DFT results

Formula  Space group  Case  Method  Remark  Result
cubic KBaHgSb(110)  F-43m  film thickness 8.7 Å  HSE  -  surface energy 0.4 J m-2
Na2LaScSeS3  Pm  -  r²SCAN  -  La-site bond length averaged over the 6 nearest neighbours 2.875 Å
tetragonal Al2NP  P-4m2  -  r²SCAN  -  lowest zone-center optical phonon frequency (negative if imaginary) 126.2 cm^-1; average high-frequency dielectric constant 6.626; direction-averaged n(0) 2.574
C-type VP3O9  Cc  -  r2SCAN+U  -  absolute difference between majority- and minority-spin VBM energies 1.97 eV; fully spin-polarised energy range at the bottom of the conduction band 1.24 eV
AlN  -  Sc(Al)-Sc(Al) complex  HSE  -  E_bind ((Sc(Al)–Sc(Al))^0 from Sc(Al)^0 + Sc(Al)^0, isolated defects minus complex) -0.01 eV; E_bind ((Sc(Al)–Sc(Al))^-1 from Sc(Al)^0 + Sc(Al)^0 + e⁻, isolated defects minus complex) 0.36 eV
monoclinic Ag2HgGeS4  Pc  positive charge carriers (holes)  r2SCAN + spin-orbit coupling  The undoped crystal's own electrons and holes change the coefficient by 10 μV/K or more up to 10¹⁹ per cm³ at 900 K, and the second set's often at heavier doping and lower temperature too. Those values hang on the gap, and on giving electrons and holes the same relaxation time. r2SCAN usually makes a gap too narrow. HSE06 gives these bands a gap of 1.54 eV  300 K Seebeck coefficient when doped to 1e+18 carriers per cubic centimeter 550 μV K⁻¹; 300 K Seebeck coefficient when doped to 1e+19 carriers per cubic centimeter 357 μV K⁻¹; 300 K Seebeck coefficient when doped to 1e+20 carriers per cubic centimeter 191 μV K⁻¹; 300 K Seebeck coefficient when doped to 1e+21 carriers per cubic centimeter 69 μV K⁻¹
monoclinic Ba2CoRuO6(110)  C2/m  half a plane of Co termination above Ba  r2SCAN+U  -  shift of the outer Co atoms toward the vacuum, relative to the slab midplane -0.59 Å
rhombohedral Mg3TiRh4  R-3m  -  r²SCAN  -  mean Bader charge on magnesium atoms 1.58 e; mean Bader charge on titanium atoms 1.52 e; mean Bader charge on rhodium atoms -1.57 e
tetragonal Co5NiAl2  I4/mmm  -  r2SCAN+rVV10  -  ΔH_f -0.2 eV/atom
tetragonal Fe2Rh5Pd  I4/mmm  -  r²SCAN  metallic, and in good metals electrons carry most of the heat  K/μ 2.02; P-wave velocity V_P 5.93 km/s; v_t 3.24 km/s; mean sound speed 3.61 km/s; characteristic Debye temperature Θ 450 K; minimum phonon thermal conductivity 1.2 W/m-K
monoclinic ZnBe2Se3  Cc  -  r²SCAN  -  energy above the convex hull 14 meV/atom; atomization energy per atom 3.67 eV/atom; density ρ 4.69 g/cc
(NO2)RhF6  P2/m  -  r2SCAN+rVV10 shifted to the HSE06 gap  -  calculated onset–gap separation (E_onset − E_gap) 0.04 eV; direct absorption onset at α = 10 μm⁻¹ 2.12 eV; theoretical maximum power conversion efficiency of a 0.5 μm thick solar cell from direct absorption 8.6 %
tetragonal Ir5CuAl4  P4/mmm  -  MACE-MPA-0 (machine-learned potential)  without LO-TO splitting  highest optical phonon frequency at Γ 395 cm^-1
PbSrCrSnO6  F-43m  -  r²SCAN  doubtful: the average over energy may be far from the value at the Fermi level itself, and can even change the other way  mean density of states in a window of roughly ±0.2 eV centred on E_F 0.415 states/eV per atom
orthorhombic Mg5CuAg2  Pbam  -  r²SCAN  -  CIE L* 93; a* value 0.00; b* (CIELAB color) 2; chroma (C*_ab) 2
tetragonal Li2MgPd2(001)  I4/mmm  -  r²SCAN  -  surface energy 0.3 J m-2
AgTi3S6  P-31c  (0001) surface, ending in half a plane of Ag over 3 S  r²SCAN  -  direction-averaged surface stress (tensile positive) -0.2 N/m
trigonal Ru5CuAl6  P-3m1  spin-orbit: if heavy  r2SCAN with the coupling to phonons  -  electronic heat capacity coefficient calculated with r2SCAN, after any correction for spin-orbit interaction 12.94 mJ/(mol K²)
tetragonal Ca2YW2O8(AsO4)  I4_1/a  -  r²SCAN  -  4d-projected electron count per Y site in the occupied bands 1.1; band center ε_4d − E_VBM of occupied Y states -2.87 eV; 5d-projected electron count per W site in the occupied bands 3.1; band center ε_5d − E_VBM of occupied W states -3.77 eV; 4s-projected electron count per As site in the occupied bands 0.5; band center ε_4s − E_VBM of occupied As states -8.07 eV
Y6As5Te  C2/m  -  r2SCAN+rVV10  -  real part of the relative permittivity at 633 nm 11; imaginary relative permittivity (2nk) at 633 nm 7.1
rhombohedral PaHSe2  R3m  -  r2SCAN+rVV10  -  electron affinity (EA) of a single layer 5.24 eV; layer thickness z_max − z_min from atomic coordinates 3.54 Å; layer strain upon isolation from the bulk 0.0 %; bulk interlayer spacing 6.64 Å; distance of closest approach between atoms of different layers 3.82 Å
tetragonal TaCoRh2  P4/mmm  -  r²SCAN  -  mean Bader charge on tantalum atoms 1.49 e; mean Bader charge on cobalt atoms 0.03 e; mean Bader charge on rhodium atoms -0.76 e
KCu2F6  Ima2  -  r2SCAN+rVV10  -  magnetic moment per atom 0.0 Bohr magnetons per atom
rhombohedral LuOCl  R-3m  -  HSE  -  calculated E_g^dir 6.35 eV; calculated band gap with SOC 6.01 eV
rhombohedral Cd5Mg2Te7  R3m  -2.4% uniaxial strain parallel to [0001]  r²SCAN  -  mean strain normal to the load axis 0.691 %
DyCd3  Cmcm  -  r²SCAN  -  free-carrier plasma frequency 4.66 eV; r.m.s. Fermi speed 6.63 ×10⁵ m/s; ρλ 15.9 ×10⁻¹⁶ Ω m²; ħω_p,min 3.94 eV; largest intraband plasma frequency 5.36 eV; resistivity scaling figure of merit ρλ for the best axis 11.8 ×10⁻¹⁶ Ω m²
rhombohedral Li2BaCd2Ge2  R-3m  mobile electrons  r2SCAN + spin-orbit coupling  The undoped crystal's own electrons and holes change the coefficient by 10 μV/K or more up to 10²¹ per cm³ at 300 K, up to 10²¹ at 600 K and up to 10²¹ at 900 K, and the second set's often at heavier doping and lower temperature too. Those values hang on the overlap, and on giving electrons and holes the same relaxation time. r2SCAN can close a real gap. HSE06 gives these bands no gap  600 K Seebeck coefficient when doped to 1e+18 carriers per cubic centimeter -15 μV K⁻¹; 600 K Seebeck coefficient when doped to 1e+19 carriers per cubic centimeter -15 μV K⁻¹; 600 K Seebeck coefficient when doped to 1e+20 carriers per cubic centimeter -15 μV K⁻¹; 600 K Seebeck coefficient when doped to 1e+21 carriers per cubic centimeter -13 μV K⁻¹
CaInGa  P63mc  -  r²SCAN  -  electric field gradient V_zz at Ca 0.13 ×10²¹ V/m²; asymmetry parameter of the electric field gradient at Ca 0.00; absolute value of the nuclear quadrupole coupling constant of calcium 0.131 MHz; Ca NQR frequency ν_NQR (highest line) 0.028 MHz; electric field gradient V_zz at In 6.09 ×10²¹ V/m²; asymmetry parameter of the electric field gradient at In 0.00
monoclinic Cu2TiTa3O11  Cc  temperature: 300  Boltzmann equation in r2SCAN+U  -  mean relative phonon linewidth at room temperature (r2SCAN+U) 3.0 %; relative contribution of phonon coherences to the lattice thermal conductivity at room temperature (BTE, r2SCAN+U) 33.15 %
SnGe6Se8  R-3  -  r2SCAN+rVV10  -  mean atomic volume 26 Å³ per atom
monoclinic AgSnO(PO4)  C2/c  Cr(Sn), reservoirs: phases into which the host would decompose  r2SCAN with HSE06 band edges  further charges may be stable  defect formation energy E^f for a mid-gap Fermi level 0.39 eV
tetragonal SrPtZnGa2  I-4m2  -  r²SCAN  -  PDOS(E_F) of strontium 4d orbitals per eV per atom of Sr 0.51; PDOS(E_F) of platinum 5d orbitals per eV per atom of Pt 0.35; PDOS(E_F) of zinc 3d orbitals per eV per atom of Zn 0.016; PDOS(E_F) of gallium 4s orbitals per eV per atom of Ga 0.063; PDOS(E_F) of gallium 4p orbitals per eV per atom of Ga 0.53